Simulation summary

| Compound | Space group | Functional | Calculated least direct gap [eV] | Calculated band gap with spin-orbit coupling [eV] | Calculated least direct gap with spin-orbit coupling [eV] |
|---|---|---|---|---|---|
| Pb4RaSe5 | Immm, #71 | HSE06 | 1.55 | 0.80 | 0.83 |